Computed values

We ran r2SCAN+rVV10 on Ti2NbS6 in C2/m and found that its real part of the relative permittivity at 633 nm is 2.3 and its ε″(633 nm) is 14.

When MoBr6 in R-3 is calculated with r2SCAN+rVV10, the mh (∥ ab) is 2.2 m₀ and the hole effective mass along the c axis is 0.22 m₀.

We ran r2SCAN on Gd2AlGe6 in C2/m and found that its shortest Ge–Ge distance is 2.48 Å, its dNN(Al–Ge) is 2.49 Å and its dNN(Gd–Ge) is 3.07 Å.

When TiPt6Sb in P4/mmm is calculated with r2SCAN (remark: metallic, and in good metals electrons carry most of the heat), the B/G is 4.48, the vl is 4.06 km/s, the transverse sound velocity is 1.68 km/s, the average acoustic velocity is 1.91 km/s, the Debye temperature TD is 226 K and the minimum lattice thermal conductivity is 0.65 W m⁻¹ K⁻¹.

We ran r2SCAN with spin–orbit coupling on hole transport in ScCoC2 in P4/nmm (remark: The undoped crystal's own electrons and holes change the coefficient by 10 μV/K or more up to 10²⁰ per cm³ at 300 K, up to 10²¹ at 600 K and up to 10²¹ at 900 K, and the second set's often at heavier doping and lower temperature too. Those values, of which some even have their sign reversed, hang on the overlap, and on giving electrons and holes the same relaxation time. r2SCAN can close a real gap) and found that its thermoelectric power (TEP) at 900 K with doping of 1e+18 per cubic centimetre is -14 uV/K, its thermoelectric power (TEP) at 900 K with doping of 1e+19 per cubic centimetre is -14 uV/K, its thermoelectric power (TEP) at 900 K with doping of 1e+20 per cubic centimetre is -13 uV/K and its thermoelectric power (TEP) at 900 K with doping of 1e+21 per cubic centimetre is -4 uV/K.

We ran r2SCAN on Mg3PdAg in Cmcm and found that its (ρλ)_max (worst transport axis) is 11.0 ×10⁻¹⁶ Ω m².

When RbBaPS4 in Pnma is calculated with r2SCAN+rVV10, the bulk elastic modulus is 24 GPa.

When K2Ir3O9 in I23 is calculated with r2SCAN, the maximum sphere-projected spin moment is 0.41 Bohr magnetons.

We ran r2SCAN on Mg4ZrN4 in P-1 and found that its modulus of elasticity in shear is 57 GPa and its Young's modulus is 146 GPa.

We ran r2SCAN on SrSe2O5 in P-1 and found that its root-mean-square displacement of Sr along one axis at 298 K is 0.099 Å, its root-mean-square displacement of Se along one axis at 298 K is 0.103 Å and its root-mean-square displacement of O along one axis at 298 K is 0.126 Å.

When holes in Hf7ZrO16 in I-4m2 is calculated with r2SCAN with spin–orbit coupling, the highest power factor normalised by the relaxation time at 300 K is 49 ×10¹⁰ W/(m K² s), the highest power factor normalised by the relaxation time at 600 K is 77 ×10¹⁰ W/(m K² s) and the highest power factor normalised by the relaxation time at 900 K is 88 ×10¹⁰ W/(m K² s).

When AlSiTe in R-3m is calculated with HSE06, the computed Eg is 1.51 eV.

We ran MS-PBEl on Y3Au3Ag3Al2Ga in Imm2 (+3.6% uniaxial strain along [001]) and found that its DOS near EF (about ±0.4 eV) is 0.366 states/eV per atom, its energy relative to the unstrained structure is 4.129 meV/atom and its uniaxial stress (+ tensile, − compressive) is 1.587 GPa.

We ran r2SCAN on the (111) facet of α-Ca(BH4)2 in Fddd (outermost layer half a layer of H, subsurface H) and found that its half the trace of the surface stress tensor (tensile positive) is 0.3 N/m.

We ran r2SCAN on Y7Pd2Se2 in Imm2 and found that its Fermi-level DOS projected onto Y 4d orbitals (per eV per Y atom) is 0.80, its Fermi-level DOS projected onto Pd 4d orbitals (per eV per Pd atom) is 0.12 and its Fermi-level DOS projected onto Se 4p orbitals (per eV per Se atom) is 0.050.

We ran r2SCAN shifted to the HSE06 gap on Ca3Ge2P4 in P2_1/c and found that its n (λ = 589 nm, E at 5° to a) is 3.61, its refractive index at 589 nm for light polarized along b is 3.63 and its refractive index at 589 nm nearly normal to the ab plane is 3.87.

When Al2SbP in I-42d is calculated with r2SCAN with spin–orbit coupling, the thermoelectric power of the undoped crystal parallel to the a axis at 900 K is -374 uV/K and the Sc (undoped, 900 K) is -32 uV/K.

When CsW3Cl9 in P-3 is calculated with r2SCAN+U+rVV10, the me* is 32.00 m₀.

We ran r2SCAN on Ba2H3F in Pmc2_1 and found that its a-axis hole effective mass is 1.7 m₀, its hole effective mass along the c axis is 5.6 m₀ and its hole effective mass along the b axis is 8.6 m₀.

When Cs3TeO4H in P-43m is calculated with AM05, the hole effective mass (harmonic mean over directions) is 0.725 m₀, the G_Hill is 8.59 GPa, the E_VRH is 21.92 GPa, the elastic stiffness c11 is 26.10 GPa and the elastic stiffness c12 is 11.37 GPa.

When the (10-10) surface of Mg3La3Ir2Au in P-62m (6.5 Å film) is calculated with PBEsol, the WF is 2.78 eV.

We ran r2SCAN on Ca2Pd4AgSb3 in P-4m2 and found that its plasma frequency ωp is 4.11 eV, its rms Fermi velocity ⟨v_F²⟩^(1/2) is 5.62 ×10⁵ m/s, its ρλ is 17.1 ×10⁻¹⁶ Ω m², its plasma frequency along the direction where it is lowest is 3.18 eV, its ħω_p (max) is 4.51 eV and its ρλ product along the best axis is 14.7 ×10⁻¹⁶ Ω m².

When the (101) facet of FeAl in P4/mmm is calculated with r2SCAN, the non-dissociative H2O adsorption energy with the r2SCAN functional is -0.34 eV.

We ran HSE06 on the (103) surface of Ge4SeS3 in Pm (ending in S (out of GeSeS) over Ge, Ge, half a plane of S and GeSeS, from the bulk band edges) and found that its surface ionization potential (IP) is 5.03 eV.